formula & space group & functional & electron effective mass [m₀] \\
\hline
tetragonal LiCdBN2 & I-4m2, tetragonal & GGA-PBEsol & 0.47 \\
monoclinic sodium scandium chloride NaScCl4 & C2/c, monoclinic & r2SCAN+rVV10 & 4.10 \\